With r²SCAN, we obtain for Li<sub>2</sub>BaY<sub>4</sub>Te<sub>6</sub> (P3m1) a ratio of the second-largest to the largest principal plasma energy of 1, a solar absorptance of a flat surface of 62 %, a visible light transmittance of a film 10 nm thick of 79 %, a quasi-static Q<sub>LSPR</sub> (−ε<sub>1</sub>/ε<sub>2</sub>) at 633 nm of 0.00, a R(633 nm) of 15 % and a polarization contrast in reflectance at 633 nm of 2 points.